Calculated properties

1. tetragonal InAlPAs in P4̄m2, neutral antisite Al on the As sublattice (Al_As), supercell size: 32 atoms: hybrid DFT (HSE06) theoretical gap between filled and empty levels 0.000 eV
2. orthorhombic InGa₇Sb₈ in Pmm2, neutral vacant Sb site (Va_Sb) (site 4 of 6), supercell size: 32 atoms: DFT (PBEsol) theoretical gap between filled and empty levels 0.000 eV
3. gallium antimonide (GaSb), Te incorporated on the Ga sublattice (Te_Ga), sublattice concentration 1/16: BEEF-vdW theoretical gap between filled and empty levels 0.000 eV
4. pilsenite (Bi₄Te₃) in R3̄m, Pb incorporated on the Bi sublattice (Pb_Bi) (6-fold site), sublattice concentration 1/16: hybrid DFT (HSE06) theoretical gap between filled and empty levels 0.000 eV
5. monoclinic Sr₂UCu₂S₅ in C2/m, neutral vacant Cu site (Va_Cu), supercell size: 30 atoms: DFT (r2SCAN) theoretical gap between filled and empty levels 0.000 eV
6. orthorhombic IrGeP in Pmn2₁, neutral antisite Ge on the P sublattice (Ge_P), supercell size: 24 atoms: DFT (LDA) theoretical gap between filled and empty levels 0.000 eV
7. HPbOI in C2/m, neutral F interstitial, 32-atom cell: r2SCAN+rVV10 theoretical gap between filled and empty levels 0.000 eV
8. Co2GeSi in R3, neutral Co vacancy (site 3 of 4), 32-atom cell: hybrid DFT (HSE06) theoretical gap between filled and empty levels 0.000 eV
9. triclinic In₆GaAs₆Sb in P1, neutral interstitial In (Inᵢ), supercell size: 28 atoms: DFT (LDA) theoretical gap between filled and empty levels 0.000 eV
10. orthorhombic Cs₄HBr₃ in Cmmm, Te incorporated on the Br sublattice (Te_Br) (site 1 of 2), Te doping level: 16.7%: hybrid DFT (HSE06) (remark: doubtful) theoretical gap between filled and empty levels 0.884 eV, largest spin moment on one atom 0.818 μB
11. orthorhombic LiSrBi in Pnma, neutral antisite Bi on the Sr sublattice (Bi_Sr), supercell size: 24 atoms: hybrid DFT (HSE06) theoretical gap between filled and empty levels 0.000 eV
12. In3AlAs2Sb2 in P1, neutral In vacancy (site 1 of 3), 32-atom cell: hybrid DFT (HSE06) theoretical gap between filled and empty levels 0.000 eV
13. triclinic Hf₂ZrTiSe₈ in P1: rev-vdW-DF2 theoretical gap between filled and empty levels 0.099 eV
14. tetragonal lithium hydroxide (LiOH) in P4/nmm, neutral vacant H site (Va_H), supercell size: 24 atoms: PBEsol+D3(BJ) theoretical gap between filled and empty levels 0.275 eV
15. tetragonal TaFe₂Al in P4/mmm, Si incorporated on the Al sublattice (Si_Al), sublattice concentration 1/8: HSEsol theoretical gap between filled and empty levels 0.000 eV, largest spin moment on one atom 0.177 μB
16. rhombohedral CdCoC₂O₆ in R3̄, neutral F in an interstitial position (Fᵢ), supercell size: 40 atoms: hybrid DFT (HSE06) theoretical gap between filled and empty levels 3.062 eV, net spin moment of the cell 9 μB, largest spin moment on one atom 2.719 μB
17. tetragonal Co₂WSi₃ in P4̄m2, neutral vacant W site (Va_W), supercell size: 24 atoms: DFT (PBEsol) theoretical gap between filled and empty levels 0.000 eV
18. monoclinic niobium tetratelluride (NbTe₄) in C2/c: vdW-DF2 theoretical gap between filled and empty levels 0.000 eV
19. rhombohedral Y₅Sc₃As₈ in R3̄m, neutral vacant Y site (Va_Y) (site 2 of 3), supercell size: 32 atoms: hybrid DFT (HSE06) theoretical gap between filled and empty levels 0.000 eV
20. tetragonal Cd₃SnTe₄ in I4̄2m, Sb incorporated on the Sn sublattice (Sb_Sn), sublattice concentration 1/4: DFT (r2SCAN) theoretical gap between filled and empty levels 0.000 eV
21. tetragonal Si₅C₃ in I4̄2m, neutral interstitial Si (Siᵢ), supercell size: 32 atoms: hybrid DFT (HSE06) theoretical gap between filled and empty levels 0.000 eV